isotropic Eliashberg theory in r2SCAN predicts that AgTe2 (Pa-3) has a superconducting temperature by isotropic Eliashberg theory in r2SCAN of 2.7 K.